Crystal  Space group  Theory  Maximum on-site magnetic moment [Bohr magnetons]  Spontaneous magnetization [T]  Energy of the lowest non-ferromagnetic order relative to the ferromagnetic state [meV per magnetic atom]
Ge3MoO6  P-31c, No. 163  r2SCAN+U  1.67  0.00  -407